Calculated properties

1. BaCa6Cu (Cmcm): PBE volume of the unit cell (32 atoms) 1286 Å³
2. CsSrAs (P4/nmm): r2SCAN unit cell volume (Z = 2) 249.2 Å³
3. Ta2WCN2 (Pm): PBEsol unit cell volume 67.09 Å³, number of atoms in the cell 6, volume per atom 11.18 Å³
4. strontium peroxide (SrO2) (C2): r2SCAN unit cell volume 449.7 Å³, number of atoms in the cell 30, volume per atom 14.99 Å³
5. MgZnO2 (R-3m): r2SCAN cell volume (hexagonal axes) 114.1 Å³, number of formula units Z 3
6. Ga2AlN3 (Cmc21): r²SCAN+rVV10 cell volume V 264.2 Å³, number of atoms in the cell 24
7. rhombohedral antimony: PBE conventional cell volume (hexagonal axes, 6 atoms) 192.7 Å³
8. InMnGaCl6 (P312): PBEsol volume of the conventional unit cell 239.0 Å³, number of atoms in the cell 9
9. NaCl-type yttrium arsenide: BLYP unit cell volume 207.5 Å³, number of formula units Z 4
10. LaZnGe (P4/nmm): PET-OMAD-S (machine-learned potential) volume of the unit cell (6 atoms) 136.1 Å³
11. BeZn2CdS4 (P-42m): MACE-MPA-0 (machine-learned potential) volume of the conventional unit cell 159.4 Å³, number of atoms in the cell 8
12. Ta7W (Cmmm): SevenNet-l3i5 (machine-learned potential) unit cell volume 289.4 Å³, number of formula units Z 2
13. Ru2TiSb (I4/mmm): r²SCAN+rVV10 unit cell volume 122.6 Å³, number of formula units Z 2, volume per atom 15.33 Å³
14. TaGe (F-43m): rSCAN cell volume 197.1 Å³, number of formula units Z 4
15. Mo2Re2S5Te3 (Pm): rVV10 cell volume V 254.9 Å³, number of formula units Z 1, volume per atom 21.24 Å³
16. TaV7O (I-4m2): PBEsol cell volume V 229.1 Å³, number of formula units Z 2